Computed values

Q: What does r2SCAN+rVV10 give for Sr2GaBiSb (space group Pmmn)?
A: The shear modulus is 16.7 GPa, the Young's modulus is 42.8 GPa, the Poisson ratio is 0.28, the density is 5.71 g/cm³, the hydrostatic bulk modulus is 32.8 GPa and the universal anisotropy index is 0.45.

Q: What does DFT (r2SCAN) give for LaFe2Al8 (space group Pbam)?
A: The electrons per atom (filled shells, La 5d) is 2.5, the band centre from the Fermi level (filled shells, La 5d) is -2.73 eV, the electrons per atom (filled shells, La 4f) is 0.2, the band centre from the Fermi level (filled shells, La 4f) is -1.19 eV, the electrons per atom (filled shells, Fe 3d) is 7.1 and the band centre from the Fermi level (filled shells, Fe 3d) is -1.99 eV.